Compound	Space group	Theory	Remark	Result
Au2PdInSn4	P2/m	rev-vdW-DF2	-	conventional cell volume (Z = 1) 199.3 Å³
VLi3O3	R3m	DFT (r2SCAN)	-	conventional cell volume (hexagonal axes, Z = 3) 183.8 Å³
Y4GaTe3	Cmcm	DFT (r2SCAN)	-	conventional cell volume (32 atoms) 892.5 Å³; volume per atom 27.89 Å³
SrIr4Ga2Ge4	I-42m	DFT (r2SCAN)	-	conventional cell volume (Z = 2) 399.2 Å³
CaO3	Aea2	DFT-LDA	-	conventional cell volume (16 atoms) 181.8 Å³
Bi2Na2Cs2TeS3	Pc	r²SCAN+rVV10	-	conventional cell volume 698.4 Å³; number of formula units Z 2
Ti3VN4	Cmmm	PET-OMAD-S (machine-learned potential)	-	conventional cell volume (Z = 2) 145.2 Å³
K4InI3Br2	C2/m	SevenNet-l3i5+D3(BJ) (machine-learned potential)	-	conventional cell volume 793.9 Å³; number of atoms in the cell 20
SnTiS4	P2/m	vdW-DF	-	conventional cell volume (6 atoms) 142.2 Å³; volume per atom 23.69 Å³
Ga4ScZr	P6/mmm	BEEF-vdW	-	conventional cell volume (6 atoms) 107.2 Å³; volume per atom 17.86 Å³
Sn2SiGeS4Se4	C2	PET-OMat-S+D3(BJ) (machine-learned potential)	doubtful: it relaxed to a cell whose proportions differ from the given one's by over 8%	conventional cell volume 627.5 Å³; number of formula units Z 2
Al3Rh2Mn	P4/mmm	DFT (PBEsol)	-	conventional cell volume 77.22 Å³; number of atoms in the cell 6; volume per atom 12.87 Å³
Ti2CaO5	Pmmn	DFT (r2SCAN)	-	conventional cell volume 205.1 Å³; number of formula units Z 2
NaInCl4 (sodium tetrachloroindate)	I-4	DFT (r2SCAN)	doubtful: two programs disagree under PBEsol	conventional cell volume 401.8 Å³; number of formula units Z 2; volume per atom 33.49 Å³
InB2P3	Imm2	DFT (PBEsol)	-	conventional cell volume 181.3 Å³; number of formula units Z 2; volume per atom 15.11 Å³
RbScTe2	R-3m	r²SCAN+rVV10	-	conventional cell volume (hexagonal axes, Z = 3) 403.3 Å³